First-principles data

SrCaO4 (I422, No. 97)
functional: PBE
conventional cell volume: 155.1 Å³
number of formula units Z: 2

layered perovskite MgRb2F4
functional: PET-MAD-S 1.6 (machine-learned potential)
unit-cell volume: 226.2 Å³
number of formula units Z: 2
volume per atom: 16.16 Å³

NiPt2Zr3Ge3 (Imm2, No. 44)
functional: PBEsol
volume of the unit cell (18 atoms): 329.8 Å³

chalcopyrite magnesium silicon diphosphide
functional: PBEsol+D3(BJ)
cell volume V: 322.9 Å³
number of formula units Z: 4
volume per atom: 20.18 Å³